Calculations on NbTeSe (space group R3m) with r2SCAN+rVV10 yield a principal EFG component V_zz at the Nb site of -6.47 ×10²¹ V/m², a Nb-site field-gradient asymmetry parameter of 0.00, a magnitude of the Nb quadrupole coupling constant of 50.0 MHz, a highest ν_NQR(Nb) of 8.34 MHz, a principal EFG component V_zz at the Te site of -16.0 ×10²¹ V/m² and a Te-site field-gradient asymmetry parameter of 0.00.
With r2SCAN meta-GGA, we obtain for CaLu2O4 (space group Pnma) a principal EFG component V_zz at the Ca site of 1.09 ×10²¹ V/m², a Ca-site field-gradient asymmetry parameter of 0.47, a magnitude of the Ca quadrupole coupling constant of 1.07 MHz and a highest ν_NQR(Ca) of 0.225 MHz.
Calculations on ordered Sr0.75Ca0.25FeO3 (space group Amm2) with r2SCAN+U yield a principal EFG component V_zz at the Ca site of -1.08 ×10²¹ V/m², a Ca-site field-gradient asymmetry parameter of 0.29, a magnitude of the Ca quadrupole coupling constant of 1.07 MHz, a highest ν_NQR(Ca) of 0.227 MHz, a principal EFG component V_zz at the Fe site of 0.38 ×10²¹ V/m² and a Fe-site field-gradient asymmetry parameter of 0.68.
Calculations on Rh16Zr6Si7 (space group Fm-3m) with r2SCAN meta-GGA yield a principal EFG component V_zz at the Zr site of 4.68 ×10²¹ V/m², a Zr-site field-gradient asymmetry parameter of 0.00, a magnitude of the Zr quadrupole coupling constant of 19.9 MHz and a highest ν_NQR(Zr) of 5.98 MHz.
Calculations on VZn2O4 (space group Imma) with r2SCAN+U yield a principal EFG component V_zz at the V site of 4.84 ×10²¹ V/m², a V-site field-gradient asymmetry parameter of 0.78, a magnitude of the V quadrupole coupling constant of 6.08 MHz and a highest ν_NQR(V) of 1.22 MHz.
Calculations on InCrTe3 (space group P21/m) with r2SCAN+rVV10 yield a principal EFG component V_zz at the In site of 17.7 ×10²¹ V/m², an In-site field-gradient asymmetry parameter of 0.30, a magnitude of the In quadrupole coupling constant of 331 MHz, a highest ν_NQR(In) of 54.8 MHz, a principal EFG component V_zz at the Cr site of 0.48 ×10²¹ V/m² and a Cr-site field-gradient asymmetry parameter of 0.14.
With r2SCAN+rVV10, we obtain for BaS2F10 (space group C2/c) a principal EFG component V_zz at the Ba site of -14.4 ×10²¹ V/m², a Ba-site field-gradient asymmetry parameter of 0.72, a magnitude of the Ba quadrupole coupling constant of 82.2 MHz, a highest ν_NQR(Ba) of 44.5 MHz, a principal EFG component V_zz at the S site of -15.6 ×10²¹ V/m² and a S-site field-gradient asymmetry parameter of 0.13.
With r2SCAN+rVV10, we obtain for AgNaRb2Cl5 (space group Cmc21) a principal EFG component V_zz at the Na site of 0.62 ×10²¹ V/m², a Na-site field-gradient asymmetry parameter of 0.85, a magnitude of the Na quadrupole coupling constant of 1.56 MHz, a highest ν_NQR(Na) of 0.871 MHz, a principal EFG component V_zz at the Ag site of 14.3 ×10²¹ V/m² and an Ag-site field-gradient asymmetry parameter of 0.47.
With r2SCAN meta-GGA, we obtain for Ir2VTa (space group P4/mmm) a principal EFG component V_zz at the V site of -1.01 ×10²¹ V/m² and a V-site field-gradient asymmetry parameter of 0.07.
Calculations on InAu5Ag5 (space group P-1) with r2SCAN meta-GGA yield a principal EFG component V_zz at the In site of 17.3 ×10²¹ V/m², an In-site field-gradient asymmetry parameter of 0.64, a magnitude of the In quadrupole coupling constant of 324 MHz and a highest ν_NQR(In) of 52.1 MHz.
With r2SCAN meta-GGA, we obtain for Zn3Ni2Sc2 (space group C2/m) a principal EFG component V_zz at the Sc site of -1.86 ×10²¹ V/m², a Sc-site field-gradient asymmetry parameter of 0.28, a magnitude of the Sc quadrupole coupling constant of 9.91 MHz, a highest ν_NQR(Sc) of 2.11 MHz, a principal EFG component V_zz at the Ni site of 4.82 ×10²¹ V/m² and a Ni-site field-gradient asymmetry parameter of 0.27.
Calculations on Li2Fr3F5 (space group Fmm2) with r2SCAN meta-GGA yield a principal EFG component V_zz at the Li site of 0.22 ×10²¹ V/m², a Li-site field-gradient asymmetry parameter of 0.20, a magnitude of the Li quadrupole coupling constant of 0.211 MHz and a highest ν_NQR(Li) of 0.106 MHz.
With r2SCAN+rVV10, we obtain for VS2Br2 (space group P-1) a principal EFG component V_zz at the V site of 5.26 ×10²¹ V/m², a V-site field-gradient asymmetry parameter of 0.07, a magnitude of the V quadrupole coupling constant of 6.61 MHz and a highest ν_NQR(V) of 1.42 MHz.
Calculations on Fe2Ca3O5Br2 (space group I4/mmm) with r2SCAN+U+rVV10 yield a principal EFG component V_zz at the Fe site of 6.69 ×10²¹ V/m², a Fe-site field-gradient asymmetry parameter of 0.00, a principal EFG component V_zz at the Br site of 1.06 ×10²¹ V/m², a Br-site field-gradient asymmetry parameter of 0.00, a magnitude of the Br quadrupole coupling constant of 7.88 MHz and a highest ν_NQR(Br) of 3.94 MHz.
With r2SCAN+rVV10, we obtain for GaBiTe3 (space group P21/m) a principal EFG component V_zz at the Bi site of 8.53 ×10²¹ V/m², a Bi-site field-gradient asymmetry parameter of 0.97, a magnitude of the Bi quadrupole coupling constant of 87.1 MHz, a highest ν_NQR(Bi) of 13.4 MHz, a principal EFG component V_zz at the Ga site of -4.62 ×10²¹ V/m² and a Ga-site field-gradient asymmetry parameter of 0.05.
Calculations on VCl2F (space group C2/m) with r2SCAN+U+rVV10 yield a principal EFG component V_zz at the V site of -8.46 ×10²¹ V/m², a V-site field-gradient asymmetry parameter of 0.26, a magnitude of the V quadrupole coupling constant of 10.6 MHz, a highest ν_NQR(V) of 2.26 MHz, a principal EFG component V_zz at the F site of 11.5 ×10²¹ V/m² and a F-site field-gradient asymmetry parameter of 0.44.